Calculated properties

We ran derived from AMSET without the carriers' screening of phonons (r²SCAN's bands fitted to HSE06's, with spin-orbit coupling), and from the phonons' Boltzmann equation (r²SCAN) on half-Heusler ScNiSb (F-43m) and found that its maximum p-type thermoelectric figure of merit at 600 K (κ$_{L}$ scaled from 300 K) is 0.353.
When ZnSbO$_{2}$Cl (No. 11) is calculated with derived from AMSET without the carriers' screening of phonons (r²SCAN's bands fitted to HSE06's, with spin-orbit coupling), and from the phonons' Boltzmann equation (r²SCAN+rVV10), the maximum p-type thermoelectric figure of merit at 600 K (κ$_{L}$ scaled from 300 K) is 0.060.
When CuPt-ordered GaAs$_{0.5}$P$_{0.5}$ is calculated with derived from AMSET without the carriers' screening of phonons (r²SCAN's bands fitted to HSE06's, with spin-orbit coupling), and from the phonons' Boltzmann equation (r²SCAN+rVV10), the maximum p-type thermoelectric figure of merit at 600 K (κ$_{L}$ scaled from 300 K) is 0.081.